Simulation summary

Crystal, Space group, Theory, Z(VBM), Z_CBM
Sr3Cu2Fe2O5Se2, I4/mmm, GW (G0W0@r2SCAN), 0.73, 0.62